{"compound": "Ba5B4TeO14", "space_group": "P4/mnc", "method": "DFT (r2SCAN)", "average electron effective mass [m₀]": 1.00}
{"compound": "ordered HfSn0.5Si0.5O4", "space_group": "Imm2", "method": "DFT (r2SCAN)", "average electron effective mass [m₀]": 0.44}
{"compound": "C6H16O14", "space_group": "P-1", "method": "r2SCAN+D3(BJ)", "average electron effective mass [m₀]": 0.68}
{"compound": "GaTlP2S7", "space_group": "C2", "method": "DFT (r2SCAN)", "average electron effective mass [m₀]": 1.40}
{"compound": "C18H13BF2N2O3", "space_group": "P-1", "method": "r2SCAN+rVV10", "average electron effective mass [m₀]": 19.00}
{"compound": "SrGeSe2", "space_group": "Pmc21", "method": "HSE06 with spin-orbit coupling where it matters, over all directions", "average electron effective mass [m₀]": 0.33}
{"compound": "ordered Cs0.5K1.5S", "space_group": "P-4m2", "system": "on the lattice of CsRb3S2", "method": "TASK", "average electron effective mass [m₀]": 0.47}
{"compound": "CdPb3SSe3", "space_group": "Imm2", "system": "+1% uniaxial strain along [100]", "method": "DFT (PBEsol)", "remark": "doubtful", "average electron effective mass [m₀]": 0.17}
{"compound": "BeBrCl", "space_group": "Ima2", "method": "r2SCAN+rVV10", "average electron effective mass [m₀]": 0.58}
{"compound": "Ag3At2Cl", "space_group": "Imm2", "method": "r2SCAN+rVV10", "average electron effective mass [m₀]": 0.15}
{"compound": "In2Ga5P7", "space_group": "R3m", "system": "+4.5% uniaxial strain along [0001]", "method": "DFT (PBEsol)", "average electron effective mass [m₀]": 0.07}
{"compound": "LiH2PO3", "space_group": "Pna21", "method": "DFT (r2SCAN)", "average electron effective mass [m₀]": 3.70}
{"compound": "C10H6O6", "space_group": "C2/c", "system": "at 1.5 GPa", "method": "rVV10", "average electron effective mass [m₀]": 2.77}
{"compound": "Ge2H12B2N2", "space_group": "P21/c", "method": "r2SCAN+rVV10", "remark": "doubtful", "average electron effective mass [m₀]": 0.74}
{"compound": "CsClF2", "space_group": "Pnnm", "method": "DFT (r2SCAN)", "average electron effective mass [m₀]": 5.50}
{"compound": "InAt3", "space_group": "C2/m", "system": "2D sheet, 2 layers", "method": "MS-B86bl", "remark": "doubtful", "average electron effective mass [m₀]": 1.03}
{"compound": "CsKPdSi2", "space_group": "P-6m2", "method": "DFT (PBEsol)", "average electron effective mass [m₀]": 0.34}
{"compound": "rock-salt ZnO", "space_group": "Fm-3m", "system": "-0.5% uniaxial strain along [111]", "method": "TASK", "average electron effective mass [m₀]": 0.24, "experimental value": "unstrained ZnO (P63mc): electron mass = 0.24 m_e (298 K)"}
{"compound": "VNO2F6", "space_group": "Cmmm", "method": "optPBE-vdW", "remark": "doubtful", "average electron effective mass [m₀]": 6.72}
{"compound": "TiBiNaO4", "space_group": "Pbcm", "method": "r2SCAN+rVV10", "average electron effective mass [m₀]": 1.10}
{"compound": "C5H4O3N2", "space_group": "Cmc21", "method": "r2SCAN+rVV10", "average electron effective mass [m₀]": 3.70}
{"compound": "Cs2Mg2Zn6AsP5", "space_group": "Fmm2", "method": "DFT (LDA)", "average electron effective mass [m₀]": 0.23}
{"compound": "Ga3V8Mo4S24", "space_group": "P1", "method": "DFT (r2SCAN)", "average electron effective mass [m₀]": 29.00}
{"compound": "CuLaSrSe2S", "space_group": "Cmcm", "method": "r2SCAN+rVV10", "average electron effective mass [m₀]": 0.66}